[anisotropic Eliashberg theory in PBEsol] LiMg₆Ga (#38): anisotropic Eliashberg Tc = 0.0 K
[anisotropic Eliashberg theory in PBEsol] LiPtH₂ (#123): anisotropic Eliashberg Tc = 7.1 K
[anisotropic Eliashberg theory in PBEsol] MgAl2Si2 (P-3m1): anisotropic Eliashberg Tc = 0.3 K
[anisotropic Eliashberg theory in PBEsol] LiTc₂Rh₃ (#187): anisotropic Eliashberg Tc = 4.2 K